Calculated properties

Crystal	Symmetry	Theory	Result
CdTe2Zn	P-4m2	PET-OMAD-S (machine-learned potential)	cell volume 124.1 Å³; number of formula units Z 1
AgCuMnTe2	Cc	r2SCANh	cell volume (20 atoms) 541.0 Å³
Cl6IrLiTl2	I4/m	HSE06	cell volume 489.3 Å³; number of formula units Z 2
LiSe2Y	R-3m	r2SCAN+D4	cell volume (hexagonal axes) 274.9 Å³; number of formula units Z 3
Ta5W6Mo	Immm	EAM (force field)	cell volume (24 atoms) 398.5 Å³
H4SnAs2F2	C2/m	HSE06+D3(BJ)	cell volume (18 atoms) 271.1 Å³
GaLa8Sb5	I-4	r2SCAN+rVV10	cell volume (28 atoms) 898.2 Å³
O48Rh7ScSr16Ta8	I4/m	r2SCANh	cell volume 2000 Å³; number of atoms in the cell 160
As3Ga2In	Cm	GFN1-xTB (tight binding)	cell volume 294.7 Å³; number of atoms in the cell 12; volume per atom 24.56 Å³
BiSb3Se4Te2	Pm	PBE+D3(BJ)	cell volume (10 atoms) 284.8 Å³
SrCa2F6	P-31m	PET-MAD-S 1.6+D3(BJ) (machine-learned potential)	cell volume (Z = 1) 150.0 Å³; volume per atom 16.67 Å³
Ga2Mg3	P4/mbm	r2SCAN	cell volume (10 atoms) 198.4 Å³; volume per atom 19.84 Å³